| Compound | Space group | System | Method | Remark | Result |
|---|---|---|---|---|---|
| NbSeCl3 | P2/c | - | r2SCAN+rVV10 | - | distance to the convex hull 0.0 meV per atom; atomisation energy per atom 4.08 eV/atom; crystallographic density Dx 3.73 g cm⁻³ |
| CrGeMoO6 | P42nm, No. 102 | - | r2SCAN+U and HSE06 | - | ε_inf 5.72; ionic part of the relative permittivity 13.7; refractive index n 2.39; birefringence Δn 0.161; normal-incidence reflectance below the band gap 0.168; high-frequency polarizability α∞ 13.3 Å³ per formula unit |
| ordered InP0.25Sb0.75 | R3m, No. 160 | - | GGA-PBEsol | - | atomic volume 32.2 Å^3/atom |
| Ni3As2Se2 | C2/m, No. 12 | - | r²SCAN | - | (ρλ)_max (worst transport axis) 21.0 ×10⁻¹⁶ Ω m² |
| tetragonal TiAl(101)/tetragonal SnO2(101) interface | - | - | r2SCAN+rVV10 | this method failed a lab check: work of separation | ideal work of separation (W_sep) 4.81 J/m^2 |
| EuCu2Sn2 | C2/m | on the lattice of CaCu2Sn2 | MGGAC | - | magnetization M 1.38 μB per atom |
| B–Ge–Si–O glass (12.8 at.% B, 12.1 at.% Ge, 10.6 at.% Si and 64.5 at.% O) | - | - | r2SCAN+rVV10 | a learned potential made the glass | harmonic lattice specific heat CV at 100 K 0.261 J g⁻¹ K⁻¹; harmonic lattice specific heat CV at 150 K 0.381 J g⁻¹ K⁻¹; harmonic lattice specific heat CV at 200 K 0.482 J g⁻¹ K⁻¹; harmonic lattice specific heat CV at 250 K 0.567 J g⁻¹ K⁻¹; harmonic lattice specific heat CV at room temperature 0.639 J g⁻¹ K⁻¹; harmonic lattice specific heat CV at 400 K 0.751 J g⁻¹ K⁻¹ |
| Ti2Fe2RuIrAl2 | P-4m2, No. 115 | - | r²SCAN | - | atomic volume 13.2 Å^3/atom |
| La3YO6 | R-3, No. 148 | - | r²SCAN | - | valence-band separation Ev1 − Ev2 0.00 eV |
| K2ZrOsO6 | Fm-3m | - | r²SCAN | - | Os-site μ_spin magnitude (incl. SOC) 0.67 Bohr magnetons |
| ordered Rb0.5Na0.5MgBi | P4mm, No. 99 | - | SG4 | doubtful: the gap is so narrow that the bands may be crossed or inverted | calculated lowest direct bandgap 0.153 eV |
| amorphous Zr0.9Ti0.1O1.22N0.52 on GaN | - | - | r²SCAN | a learned potential made the glass | density of the dielectric 5.295 g cm⁻³; electronic contribution to the insulator's dielectric constant 5.739 |
| In–Sn–Zn–O glass (26.7 at.% In, 8.2 at.% Sn, 4.3 at.% Zn and 60.8 at.% O) | - | - | r2SCAN with HSE06's shift | a learned potential made the glass | n at 633 nm 2.137 |
| BaPdF5 | P-1 | - | r²SCAN | - | distance to the convex hull 2 meV per atom; atomisation energy per atom 4.20 eV/atom; crystallographic density Dx 5.42 g cm⁻³ |
| scheelite-type YVO4 | I41/a, No. 88 | H_{i} | r2SCAN with HSE06 band edges | - | ZPL (h⁺ capture at q = 0) 3.11 eV; Franck–Condon shift for hole capture at charge 0 0.91 eV; mean energy of the phonons coupled to hole capture by a centre of charge 0 83 meV; lower limit on the Huang–Rhys factor for hole capture by a center of charge 0 10.9; classical barrier for nonradiative hole capture in charge state 0 1.34 eV; peak photon energy emitted if hole capture by the 0 charge state is radiative 2.21 eV |
| MgRu2O6 | P321 | - | r²SCAN | - | average Bader volume per Mg atom 4.3 Å³; average Bader volume per Ru atom 9.9 Å³; average Bader volume per O atom 11.2 Å³ |
| SrTi4O8 | P-1, No. 2 | (011)-oriented surface, terminated by half a layer of O, with half a layer of O and Ti beneath | r2SCAN+U | - | surface formation energy 0.88 J/m^2 |
| ordered Cs0.2Rb0.8I0.2Cl0.8 | Imm2, No. 44 | - | GGA-PBEsol | - | vt (polycrystal) 1.494 km s⁻¹; Debye temperature derived from elastic moduli 146.2 K |
| Ni7Pt | Fm-3m, No. 225 | (111)-oriented surface, Ni3Pt-terminated, with 4 Ni beneath | r²SCAN | - | work function φ 4.95 eV |
| ordered Na0.5Li0.5BNH5 | P-1, No. 2 | O_{N}, 2i position, fractional coordinates 0.49, 0.22, 0.12 | r2SCAN with HSE06 band edges | - | (1+/1−) charge transition level above the VBM 2.85 eV; (1+/1−) charge transition level below the CBM 2.71 eV |
| Li6ZnBr8 | Fm-3m, No. 225 | - | r2SCAN shifted to the HSE06 gap | - | direct absorption edge (α = 10 μm⁻¹) 6.20 eV; α_direct at λ = 589 nm 0.00 per μm; theoretical maximum power conversion efficiency of a 0.5 μm thick solar cell from direct absorption 0.0 % |
| PmCu3S3 | R-3, No. 148 | - | r²SCAN | - | electron effective mass in the ab plane 0.78 mₑ; electron m* (∥ c) 0.62 mₑ |
| YZr4N4 | I4/m | - | r²SCAN | - | a-axis resistivity at room temperature 38 μΩ·cm; ρ (I ∥ c) at room temperature 25 μΩ·cm |
| Ba3AgTa2O9 | C2/m, No. 12 | - | HSE | - | largest unsigned sphere-projected magnetic moment among silver sites 0.54 Bohr magnetons; largest unsigned sphere-projected magnetic moment among oxygen sites 0.12 Bohr magnetons |